First-principles data

- Al2 Ga4 La3 Sr1 in #38: r2SCAN ρ 5.21 g/cm^3, energy above the lowest-energy combination of other phases 26 meV per atom, cohesion energy 3.85 eV atom⁻¹, total DOS at the Fermi energy 0.52 per eV per atom
- LaTiTaO6 in Pna21: r2SCAN ρ 6.80 g/cm^3, energy above the lowest-energy combination of other phases -20 meV per atom, cohesion energy 7.21 eV atom⁻¹
- Br1 Ge1 O3 Sb1 in #160: r²SCAN+rVV10 ρ 3.90 g/cm^3, energy above the lowest-energy combination of other phases 185 meV per atom, cohesion energy 4.15 eV atom⁻¹
- RbOCN (rubidium cyanate) in #160: r2SCAN ρ 2.30 g/cm^3, cohesion energy 5.06 eV atom⁻¹
- cubic perovskite barium plumbate: r²SCAN+rVV10 ρ 8.34 g/cm^3, energy above the lowest-energy combination of other phases 19 meV per atom, cohesion energy 4.75 eV atom⁻¹, total DOS at the Fermi energy 0.09 per eV per atom; vs experiment: density = 8.3 g/cm³ (perovskite)
- Cs2TlI3 in P-3m1: r2SCAN ρ 4.41 g/cm^3, cohesion energy 2.63 eV atom⁻¹
- Cu3 Mg2 P4 Ta1 in #111: LDA ρ 5.09 g/cm^3
- Co1 Fe1 Ti2 in #225: r2SCAN ρ 6.60 g/cm^3, energy above the lowest-energy combination of other phases -1 meV per atom, cohesion energy 5.01 eV atom⁻¹, total DOS at the Fermi energy 0.44 per eV per atom
- Pt4SbTe3 in Pm: r²SCAN+rVV10 ρ 11.75 g/cm^3, energy above the lowest-energy combination of other phases 36 meV per atom, cohesion energy 4.70 eV atom⁻¹, total DOS at the Fermi energy 0.45 per eV per atom
- Au1 Cd2 I7 in #24: PBE ρ 1.33 g/cm^3, energy above the lowest-energy combination of other phases 27 meV per atom, cohesion energy 1.75 eV atom⁻¹
- rock-salt YS in Fm-3m, -1.6% biaxial strain in the (001) plane: PBEsol ρ 5.087 g/cm^3, mean nearest-neighbour distance 2.686 Å, shortest S–X distance (X in the first shell) 2.686 Å, longest center-to-vertex distance in the S coordination polyhedron 2.737 Å, out-of-plane strain ε⊥ for the (001) orientation 0.294 %; vs experiment: unstrained YS (cubic, Fm-3m): density = 4.92 g/cm³
- Ag3 Gd1 in #139: r2SCAN ρ 9.70 g/cm^3, cohesion energy 3.32 eV atom⁻¹, total DOS at the Fermi energy 0.52 per eV per atom
- Hf3AlC2 MAX phase in P63/mmc: r2SCAN ρ 10.65 g/cm^3, energy above the lowest-energy combination of other phases -1 meV per atom, cohesion energy 7.22 eV atom⁻¹, total DOS at the Fermi energy 0.22 per eV per atom; vs experiment: density = 10.65 g/cm³ (theoretical density from lattice parameters)
- H2 Mg1 O5 P2 in #81: PBE ρ 1.31 g/cm^3, cohesion energy 4.69 eV atom⁻¹
- GeH4 in I41/a: r²SCAN+D4 ρ 1.76 g/cm^3, energy above the lowest-energy combination of other phases 106 meV per atom
- CsWBr6 in R-3: r²SCAN+rVV10 ρ 5.16 g/cm^3, energy above the lowest-energy combination of other phases 12 meV per atom, cohesion energy 3.23 eV atom⁻¹